DFT results

AgBi2Te4 (space group P-3m1) was studied in r2SCAN+rVV10, where its magnetic moment equals 0.00 μB/formula unit.
MnAg2SiSe4 (space group Pc, #7) was studied in r²SCAN, where its magnetic moment equals 0.00 μB/formula unit.